PBE predicts that LaZn2B (P6_222) has a cell volume V of 228.5 Å³ and a number of atoms in the cell of 12.
r2SCAN predicts that La5B2N6 (C2/m) has a volume of the conventional unit cell (26 atoms) of 405.1 Å³.